According to DFT-PBEsol, KYHfTiO6 [F-43m] has a theoretical band gap of 2.3 eV.
According to DFT-r2SCAN, BaAg2Al [R-3m, rhombohedral] has an interband ε2 (0.5 eV) of 38, an interband ε2 (0.75 eV) of 21, an interband ε2 (1 eV) of 17, an interband ε2 (1.25 eV) of 15, an interband ε2 (1.5 eV) of 15 and an interband ε2 (2 eV) of 7.1.